{"formula": "rhombohedral Ba2Au6SiBi", "sg": "#166", "xc": "DFT-r2SCAN", "interband imaginary permittivity ε″ at 3 eV": 10, "interband imaginary permittivity ε″ at 5 eV": 5.1}